Simulation summary

Formula & Symmetry & Method & Result \\
\hline
Bi14 O24 Se1 & P1 & r2SCAN shifted to the HSE06 gap + SOC & photon energy at which the direct absorption coefficient reaches 1 μm⁻¹ 3.61 eV; computed blueshift of the absorption onset from the bandgap 0.11 eV; photon energy at which the direct absorption coefficient reaches 10 μm⁻¹ 3.91 eV; absorption coefficient at 589 nm from direct transitions 0.00 per μm; ideal solar conversion efficiency of a 0.5 micron thick PV cell without phonon-assisted absorption 0.9 % \\
ScMg2Zr & P4mm & r²SCAN & cell volume per atom 23.1 Å^3/atom \\